Q: What does r²SCAN give for a (100)-oriented surface of Pt4CuGa (C2/m, no. 12) (11.0 Å slab)?
A: The E_surf is 1.8 J/m2.

Q: What does r2SCAN+rVV10 give for a bcc tungsten (110)/rhodium silicide (110) junction?
A: The W_sep is 4.08 J/m2, the minimum interfacial distance is 2.38 angstrom and the contact potential across the interface is -0.106 eV.

Task: estimate the r2SCAN with HSE06 band edges result for a Si vacancy in pyrope garnet Mg3Al2Si3O12 (remark: further charges may be stable).
Answer: trap level E_t − E_v (+1/+2) 1.87 eV, trap depth E_c − E_t (+1/+2) 5.18 eV, trap level E_t − E_v (0/+1) 2.48 eV, trap depth E_c − E_t (0/+1) 4.57 eV, trap level E_t − E_v (−2/0) 3.11 eV and trap depth E_c − E_t (−2/0) 3.95 eV

Task: estimate the HSE06 result for a (110)-oriented surface of Au4Si (I-42m, no. 121) (12.0 Å slab).
Answer: vacuum work function 4.4 eV

Q: What does r²SCAN give for SrCaNF (R3m, no. 160) (remark: signs depend on the cell's orientation)?
A: The piezoelectric strain tensor component d15 is 35.2 pC/N, the piezoelectric strain tensor component d22 is 5.2 pC/N, the piezoelectric strain tensor component d31 is 0.6 pC/N and the piezoelectric strain tensor component d33 is -0.8 pC/N.

Task: estimate the r2SCAN+rVV10 result for a zinc metagermanate (0001)/MgAl2C2 (0001) junction.
Answer: W_sep 1.06 J/m2, minimum interfacial distance 2.12 angstrom and interface dipole Δ 0.333 eV

Task: estimate the r²SCAN result for Ca8AgZn2 (C2/m, no. 12).
Answer: d ln μ/d ln V of the magnetic moment μ -0.60 and K 23.9 GPa

Task: estimate the r2SCAN+rVV10 result for Tl3Sb2AsTe6 (C2/m, no. 12).
Answer: energy above the convex hull 9 meV atom⁻¹, cohesive energy (E_coh) 2.76 eV/atom, calculated density 7.28 g cm⁻³ and E_form (SOC) -0.170 eV/atom

Task: estimate the HSE06 result for Ca4ZnO5 (I4).
Answer: N_v*K* (electrons, HSE06) 1, HSE06 conduction-band effective mass in the light-mass direction 0.42 m_e, largest principal electron effective mass (HSE06) 0.44 m_e, HSE06 minimum direct CB1–CB2 splitting near the CBM 2.22 eV, assured HSE06 conduction-band complexity factor 1 and assured HSE06 electron DOS effective mass 0.42 m_e

Task: estimate the r²SCAN result for VCr3 (Fm-3m, no. 225).
Answer: CIELAB lightness L* 80, a* 0.00, b* value -1 and C*_ab 1

Task: estimate the r2SCAN+U result for Mg2MnNbO6 (P1, no. 1) (T = 300 K).
Answer: cutoff frequency for 50% of the phonon heat transport in 100 nm grains 104 cm^-1 and cutoff frequency for 90% of the phonon heat transport in 100 nm grains 288 cm^-1

Q: What does HSE06 give for Ag2HgSiSe2Te2 (Pm, no. 6) (-3.6% strain along [001], no Poisson relaxation)?
A: The calculated minimum direct band gap is 0.658 eV.

Task: estimate the r²SCAN result for the 193Ir Mössbauer spectrum of Co3Ni4Ir (C2/m).
Answer: isomer shift at Ir nuclei with respect to a metallic Ir absorber 1.22 mm/s

Q: What does r²SCAN give for Pd6AlSn2 (P-62m, no. 189)?
A: The heat of formation is -0.6 eV/atom.

Task: estimate the r2SCAN+rVV10 with HSE06 band edges result for a vanadium pentoxide (001)/tetragonal zirconia (101) heterostructure.
Answer: valence-band edge of V2O5 above that of ZrO2 -1.42 eV and conduction-band edge of V2O5 above that of ZrO2 -4.28 eV

Q: What does r²SCAN give for BaPa2O6 (P-3m1, no. 164)?
A: The average net Bader charge per Ba atom is 1.60 e, the average net Bader charge per Pa atom is 2.97 e and the average net Bader charge per O atom is -1.26 e.

Task: estimate the HSE06+SOC result for p-type conduction in potassium beryllium phosphate (Pna21, no. 33).
Answer: maximum power factor per unit relaxation time (PF/τ) at 300 K 7.9 ×10¹⁰ W/(m K² s), maximum power factor per unit relaxation time (PF/τ) at 600 K 13 ×10¹⁰ W/(m K² s) and maximum power factor per unit relaxation time (PF/τ) at 900 K 16 ×10¹⁰ W/(m K² s)

Q: What does r²SCAN give for VP4 (C2/c)?
A: The saturation magnetisation μ_0M_s is 0.071 T and the spin polarisation at the Fermi level is -14 %.

Q: What does r²SCAN give for ZrRhPdGa (I-4m2)?
A: The B_0 is 179 GPa.

Q: What does r²SCAN give for Cs3NiF7 (P4/mbm) (remark: The zero-point shift is larger than 1.5 eV, far beyond any that we have tested, so it's doubtful; By 300 K the gap moves by over half of itself, which is too much for a theory of second order)?
A: The temperature derivative of the conduction band minimum energy at 300 K without thermal expansion is -0.52 meV/K, the zero-point renormalization of the conduction band minimum at fixed lattice parameters is -1263 meV and the CB edge energy shift ΔE_c at 300 K excluding lattice expansion is -1383 meV.

Task: estimate the r²SCAN result for Ni2Ga2Si (P-3m1, no. 164) (remark: metallic, and in good metals electrons carry most of the heat).
Answer: B/G ratio 1.94, longitudinal acoustic velocity 6.08 km s⁻¹, transverse wave speed c_T 3.36 km s⁻¹, average sound velocity 3.74 km s⁻¹, Debye temperature 474 K and minimum lattice thermal conductivity 1.3 W/(m·K)

Q: What does r²SCAN give for Ga2GeS (I-42d)?
A: The effective mass of electrons is 0.10 m_e.

Q: What does r²SCAN give for ZrRh2Si2 (P21/m, no. 11)?
A: The elastic stiffness constant C44 is 93.1 GPa, the elastic stiffness constant C55 is 74.6 GPa, the elastic stiffness constant C66 is 57.3 GPa, the elastic stiffness constant C15 is 24.5 GPa, the elastic stiffness constant C25 is -14.8 GPa and the elastic stiffness constant C35 is 3.9 GPa.

Task: estimate the MACE-MPA-0 (machine-learned potential) result for HfZrPt2Ga4 (Amm2, no. 38).
Answer: volume per atom 17 A^3/atom